{"formula": "yttrium cobalt oxide (YCoO₃)", "sg": "Pnma", "case": "N incorporated on the O sublattice (NO), crystallographic site 8d, x/a = 0.2, y/b = 0.55, z/c = 0.69", "xc": "r²SCAN with HSE06 band edges", "relaxation energy (hole capture at charge -1) [eV]": 0.35, "mean phonon energy (hole capture at charge -1) [meV]": 42, "lower bound on the Huang Rhys factor (hole capture at charge -1)": 8.3, "classical barrier to nonradiative capture (hole capture at charge -1) [eV]": 3.66, "emission peak if radiative (hole capture at charge -1) [eV]": 2.27, "emission width at 300 K (hole capture at charge -1) [eV]": 0.35}
{"formula": "delafossite AgInO₂", "case": "interstitial O (Oᵢ)", "xc": "r²SCAN with HSE06 band edges", "remark": "further charges may be stable", "relaxation energy (hole capture at charge 0) [eV]": 0.26, "mean phonon energy (hole capture at charge 0) [meV]": 39, "lower bound on the Huang Rhys factor (hole capture at charge 0)": 6.8}